Compound, Symmetry, Functional, Compression modulus [GPa]
CsSc2W6Si6N18, "C2/m, No. 12", DFT (r2SCAN), 82